- cubic CaGa5O8 (#216): DFT-r2SCAN cell volume per atom 11.3 Å³/atom